Computed values

Compound, Symmetry, Method, Result
HfTiSi2, Cmmm, GGA-PBE, unit cell volume 129.3 Å³; number of formula units Z 2
Si5GeP8, Pm, GGA-PBEsol, unit cell volume 278.0 Å³; number of formula units Z 1; volume per atom 19.86 Å³
PdBr2, Pnnm, r2SCAN+rVV10, cell volume (6 atoms) 163.1 Å³; volume per atom 27.19 Å³
Zr2NbN3, Immm, vdW-DF-cx, conventional cell volume 137.9 Å³; number of atoms in the cell 12; volume per atom 11.49 Å³
Ca3Mn2O7, Cmc21, r2SCAN+U, conventional cell volume (48 atoms) 531.4 Å³
TaTi3C4, Pm-3m, r²SCAN, volume of the unit cell (8 atoms) 83.53 Å³; volume per atom 10.44 Å³
ordered Sr0.75Ba0.25O, Pm-3m, rigid-ion Morse (force field), conventional cell volume (8 atoms) 144.4 Å³; volume per atom 18.05 Å³
TaAg8, I4/mmm, EAM (force field), unit cell volume 318.5 Å³; number of atoms in the cell 18